{"formula": "Sc3AuO", "sg": "Imma", "case": "(031) surface", "xc": "r²SCAN", "surface energy [J m⁻²]": 1.61}
{"formula": "In2Ga4Sn", "sg": "Cmmm", "xc": "r²SCAN", "ε_2^inter(0.5 eV)": 249, "ε_2^inter(0.75 eV)": 163, "ε_2^inter(1 eV)": 83, "ε_2^inter(1.25 eV)": 50, "ε_2^inter(1.5 eV)": 38, "ε_2^inter(2 eV)": 19}
{"formula": "MnCo5Sb", "sg": "P4/mmm", "xc": "GGA-PBEsol", "formation energy per atom [eV atom⁻¹]": 0.09}
{"formula": "Sr2PdBr", "sg": "P21/m", "xc": "r²SCAN+rVV10", "free-carrier plasma energy without interband screening [eV]": 2.41, "minimum unscreened plasma energy over polarizations [eV]": 1.45, "ħω of the lowest plasmon [eV]": 8.33, "fraction of incident sunlight absorbed by an opaque specimen [%]": 60, "daylight transmission at 10 nm thickness [%]": 60, "width of the hyperbolic region [eV]": 0.24}
{"formula": "Sr2Pd4AuAs3", "sg": "P-4m2", "xc": "r²SCAN", "density [g/cm^3]": 8.37}
{"formula": "Mg2WRh5B2", "sg": "P4/mbm", "xc": "r²SCAN", "ω_p [eV]": 3.56, "Fermi-surface rms average of v_F [×10⁵ m/s]": 4.48, "resistivity–mean free path product (ρλ) [×10⁻¹⁶ Ω m²]": 18.8, "min. plasma freq. [eV]": 2.95, "maximum Drude plasma frequency [eV]": 4.54, "ρλ product along the best axis [×10⁻¹⁶ Ω m²]": 11.4}
{"formula": "BaPtBiSb", "sg": "Cmcm", "xc": "r²SCAN+rVV10", "free-carrier plasma energy without interband screening [eV]": 3.81, "minimum unscreened plasma energy over polarizations [eV]": 2.47, "ħω of the lowest plasmon [eV]": 11.23, "−ε_1/ε_2 at 633 nm": 0.01, "fraction of incident sunlight absorbed by an opaque specimen [%]": 46, "daylight transmission at 10 nm thickness [%]": 37}
{"formula": "Rb3Bi2NpS6", "sg": "C2/m", "xc": "r²SCAN+rVV10", "separation of the two highest valence bands in the VBM spin channel [eV]": 0.11}
{"formula": "K2TbDySe4", "sg": "P2/m", "xc": "r²SCAN+rVV10", "m_e* (DOS) [mₑ]": 1.3, "conduction band effective density of states N_c at 300 K [per cm³]": 3.5e+19, "energy separation to the next conduction band [eV]": 0.00, "hole effective mass m_h* [mₑ]": 0.69, "hole DOS mass m_dh [mₑ]": 1.3, "valence band effective density of states N_v at 300 K [per cm³]": 3.8e+19}
{"formula": "Sr6Rh2Au", "sg": "P-31m", "xc": "r²SCAN", "⟨ε_2^inter⟩ (800–2500 nm)": 24}
{"formula": "hexagonal La2O3", "sg": "P-3m1", "case": "Zr on the La site paired with Y on the La site", "xc": "r²SCAN", "pair binding energy for Y_La^× + Zr_La^• → (Y_La-Zr_La)^• (isolated defects minus complex) [eV]": 0.09, "pair binding energy for Y_La^× + Zr_La′ → (Y_La-Zr_La)′ (isolated defects minus complex) [eV]": 0.18}
{"formula": "TlHfSe2F", "sg": "P21/m", "xc": "r²SCAN+rVV10", "n(Tl 6s) per atom summed over filled states": 1.9, "Tl 6s-band center vs. VBM (occupied states) [eV]": -4.08, "n(Tl 6p) per atom summed over filled states": 0.6, "Tl 6p-band center vs. VBM (occupied states) [eV]": -3.08, "n(Hf 5d) per atom summed over filled states": 2.1, "Hf 5d-band center vs. VBM (occupied states) [eV]": -3.07}